| Formula | Space group | Case | Theory | Calculated band-gap energy [eV] |
|---|---|---|---|---|
| Cu1 In3 Sb2 Te2 | P-4m2, tetragonal | -3% axial strain along [100] at fixed cross-section | HISS | 0.90 |
| Zn2V2O7 | P-1 | - | DFT-HSE06 | 3.67 |
| Mn1 O4 Sb1 | Pnc2, orthorhombic | - | DFT-HSE06 | 1.78 |
| Pt3TeSSe4 | P3m1 | -1% biaxial strain in the (0001) plane | rVV10 | 0.00 |
| As2 Ba1 F8 | C2/m, monoclinic | - | DFT-HSE06 | 6.10 |
| Ca0.375Sr0.625SiO3 | P-1 | random alloy | DFT-HSE06 | 6.29 |
| Li2 Na2 Pa1 Se4 | C2/m, monoclinic | - | DFT-r2SCAN | 0.68 |
| SnCdS2 | P3m1 | - | N12-SX | 1.72 |
| Ir1 O6 Sr2 Zn1 | P-1, triclinic | - | DFT-HSE06 | 1.74 |
| C8H8N2Br2 | C2/m, monoclinic | - | DFT-HSE06 | 5.12 |
| ordered MnP0.25As0.75 | Pm, monoclinic | +3.6% axial strain along [001] at fixed cross-section | DFT-HSE06 | 0.00 |
| Ni5 Pd1 Se4 Te4 | Imm2, orthorhombic | - | DFT-HSE06 | 0.00 |
| Si2CSn | Fmm2 | +3% biaxial strain in the (010) plane, other dimensions held | HISS | 0.58 |
| BiVO4 | C2 | - | DFT-r2SCAN | 3.20 |
| Y2Ru3Al | P63/mmc | - | DFT-r2SCAN | 0.00 |
| Bi3 Cs3 S1 Se3 Te2 | Cm, monoclinic | - | WC | 0.97 |